Computed values

La2MgGa in P4/mmm by r2SCAN -> slope of ln(magnetic moment) vs. ln(volume) -7.98, modulus of hydrostatic compression 41.4 GPa
Li(110) grown on BaAgP(10-10) by r2SCAN+rVV10 -> shortest interfacial contact distance 2.40 Å, potential step due to the interface dipole 0.01 eV